Simulation summary

At the r²SCAN level, Cu<sub>3</sub>NiSc<sub>4</sub> (P4/mmm) shows a unit-cell volume (8 atoms) of 132.8 Å³.
At the r²SCAN level, CN<sub>2</sub>V<sub>4</sub> (Cmmm) shows a unit cell volume of 134.1 Å³ and a number of atoms in the cell of 14.
According to r2SCAN+U, K2MnO3 (C2/c) has a conventional cell volume (Z = 4) of 351.8 Å³ and a volume per atom of 14.66 Å³.
According to rev-vdW-DF2, AuBr<sub>4</sub>F<sub>24</sub>NaNb<sub>4</sub> (P-1) has a unit cell volume of 605.2 Å³ and a number of formula units Z of 1.
At the HSE06 level, BaGaGePbPt (Aem2) shows a volume of the unit cell of 486.5 Å³, a number of formula units Z of 4 and a volume per atom of 24.32 Å³.
At the MACE-MPA-0 (machine-learned potential) level, O<sub>6</sub>RuSr<sub>2</sub>Ti (I4/m) shows a unit cell volume of 249.4 Å³, a number of atoms in the cell of 20 and a volume per atom of 12.47 Å³.
According to r²SCAN, Nb<sub>2</sub>S<sub>8</sub>Ta<sub>2</sub>Ti (P-6m2) has a cell volume V of 474.8 Å³, a number of atoms in the cell of 26 and a volume per atom of 18.26 Å³.
At the PET-OMat-S (machine-learned potential) level, β-quartz BeF<sub>2</sub> shows a unit cell volume (Z = 3) of 113.5 Å³ and a volume per atom of 12.61 Å³.
At the r²SCAN level, MgNbSc<sub>2</sub> (P4/mmm) shows a unit cell volume of 88.04 Å³ and a number of atoms in the cell of 4.
According to PBE, Al<sub>2</sub>BiSb (R3m) has a cell volume (hexagonal axes, Z = 3) of 378.8 Å³ and a volume per atom of 31.57 Å³.
According to r2SCAN0, CaHf<sub>4</sub>O<sub>32</sub>Sr<sub>23</sub> (Cmmm) has a conventional cell volume of 2042 Å³ and a number of formula units Z of 2.
At the r2SCAN+rVV10 level, BaCHF<sub>2</sub> (P-3) shows a volume of the conventional unit cell of 431.7 Å³ and a number of atoms in the cell of 30.